At the r2SCAN+rVV10 level, Ge3AsP2 [C2/m] (absolute temperature 300 K) shows a phonon frequency below which 50% of the heat is carried for a grain size of 100 nm of 79 cm^-1 and a phonon frequency below which 90% of the heat is carried for a grain size of 100 nm of 144 cm^-1. According to r2SCAN+U, UVO5 [Pbcm] (absolute temperature 300 K) has a phonon frequency below which 50% of the heat is carried for a grain size of 100 nm of 82 cm^-1 and a phonon frequency below which 90% of the heat is carried for a grain size of 100 nm of 286 cm^-1. According to DFT-r2SCAN, beta-GaO(OH) (absolute temperature 600 K) has a phonon frequency below which 50% of the heat is carried for a grain size of 100 nm of 127 cm^-1 and a phonon frequency below which 90% of the heat is carried for a grain size of 100 nm of 360 cm^-1. According to r2SCAN+U, Sc2CrVO6 [R3] (at 600 K) has a phonon frequency below which 50% of the heat is carried for a grain size of 100 nm of 124 cm^-1 and a phonon frequency below which 90% of the heat is carried for a grain size of 100 nm of 286 cm^-1. At the DFT-r2SCAN level, AuO [C2/c] (absolute temperature 600 K) shows a phonon frequency below which 50% of the heat is carried for a grain size of 100 nm of 79 cm^-1 and a phonon frequency below which 90% of the heat is carried for a grain size of 100 nm of 179 cm^-1. At the DFT-r2SCAN level, Sr3SiP4 [Pnma] (at 600 K) shows a phonon frequency below which 50% of the heat is carried for a grain size of 100 nm of 46 cm^-1 and a phonon frequency below which 90% of the heat is carried for a grain size of 100 nm of 125 cm^-1. According to DFT-r2SCAN, stannite CuZn2GaSe4 [I-42m] (at 600 K) has a phonon frequency below which 50% of the heat is carried for a grain size of 100 nm of 48 cm^-1 and a phonon frequency below which 90% of the heat is carried for a grain size of 100 nm of 102 cm^-1. At the DFT-r2SCAN level, KNaNdTaO5 [P4/nmm] (at 300 K) shows a phonon frequency below which 50% of the heat is carried for a grain size of 100 nm of 55 cm^-1 and a phonon frequency below which 90% of the heat is carried for a grain size of 100 nm of 348 cm^-1. At the r2SCAN+rVV10 level, Ba3MgUS6 [R-3c] (at 600 K) shows a phonon frequency below which 50% of the heat is carried for a grain size of 100 nm of 42 cm^-1 and a phonon frequency below which 90% of the heat is carried for a grain size of 100 nm of 111 cm^-1. According to DFT-r2SCAN, AgMgIrF6 [P-31c] (absolute temperature 300 K) has a phonon frequency below which 50% of the heat is carried for a grain size of 100 nm of 49 cm^-1 and a phonon frequency below which 90% of the heat is carried for a grain size of 100 nm of 169 cm^-1. At the r2SCAN+U level, Ba2FeScO6 [Fm-3m] (at 300 K) shows a phonon frequency below which 50% of the heat is carried for a grain size of 100 nm of 93 cm^-1 and a phonon frequency below which 90% of the heat is carried for a grain size of 100 nm of 287 cm^-1. At the DFT-r2SCAN level, BiGaCrO6 [P42nm] (absolute temperature 300 K) shows a phonon frequency below which 50% of the heat is carried for a grain size of 100 nm of 87 cm^-1 and a phonon frequency below which 90% of the heat is carried for a grain size of 100 nm of 221 cm^-1. At the DFT-r2SCAN level, TiGe2O6 [C2/c] (absolute temperature 300 K) shows a phonon frequency below which 50% of the heat is carried for a grain size of 100 nm of 98 cm^-1 and a phonon frequency below which 90% of the heat is carried for a grain size of 100 nm of 306 cm^-1. According to r2SCAN+rVV10, K2NaBP2 [C2/m] (absolute temperature 300 K) has a phonon frequency below which 50% of the heat is carried for a grain size of 100 nm of 56 cm^-1 and a phonon frequency below which 90% of the heat is carried for a grain size of 100 nm of 129 cm^-1. At the DFT-r2SCAN level, CaHf(AsO4)2 [I-4m2] (absolute temperature 300 K) shows a phonon frequency below which 50% of the heat is carried for a grain size of 100 nm of 84 cm^-1 and a phonon frequency below which 90% of the heat is carried for a grain size of 100 nm of 250 cm^-1. At the DFT-r2SCAN level, Cs2Sn(IO3)6 [R-3] (absolute temperature 300 K) shows a phonon frequency below which 50% of the heat is carried for a grain size of 100 nm of 34 cm^-1 and a phonon frequency below which 90% of the heat is carried for a grain size of 100 nm of 160 cm^-1. According to DFT-r2SCAN, In6ReO12 [R-3] (absolute temperature 300 K) has a phonon frequency below which 50% of the heat is carried for a grain size of 100 nm of 63 cm^-1 and a phonon frequency below which 90% of the heat is carried for a grain size of 100 nm of 347 cm^-1. At the DFT-r2SCAN level, LiAlAs2O7 [C2] (absolute temperature 600 K) shows a phonon frequency below which 50% of the heat is carried for a grain size of 100 nm of 99 cm^-1 and a phonon frequency below which 90% of the heat is carried for a grain size of 100 nm of 339 cm^-1. At the DFT-r2SCAN level, LiHoO2 [P21/c] (at 300 K) shows a phonon frequency below which 50% of the heat is carried for a grain size of 100 nm of 72 cm^-1 and a phonon frequency below which 90% of the heat is carried for a grain size of 100 nm of 284 cm^-1. According to DFT-r2SCAN, Sr2GeO4 [Fddd] (absolute temperature 300 K) has a phonon frequency below which 50% of the heat is carried for a grain size of 100 nm of 66 cm^-1 and a phonon frequency below which 90% of the heat is carried for a grain size of 100 nm of 148 cm^-1. According to DFT-r2SCAN, Lu2S3 [R-3c] (at 600 K) has a phonon frequency below which 50% of the heat is carried for a grain size of 100 nm of 50 cm^-1 and a phonon frequency below which 90% of the heat is carried for a grain size of 100 nm of 120 cm^-1. At the DFT-r2SCAN level, Ti6O [P-31m] (absolute temperature 600 K) shows a phonon frequency below which 50% of the heat is carried for a grain size of 100 nm of 142 cm^-1 and a phonon frequency below which 90% of the heat is carried for a grain size of 100 nm of 215 cm^-1. According to r2SCAN+U, FeIn(BO3)2 [R-3] (absolute temperature 300 K) has a phonon frequency below which 50% of the heat is carried for a grain size of 100 nm of 114 cm^-1 and a phonon frequency below which 90% of the heat is carried for a grain size of 100 nm of 270 cm^-1. At the DFT-r2SCAN level, Ba2YbIrO6 [Fm-3m] (at 300 K) shows a phonon frequency below which 50% of the heat is carried for a grain size of 100 nm of 118 cm^-1 and a phonon frequency below which 90% of the heat is carried for a grain size of 100 nm of 218 cm^-1.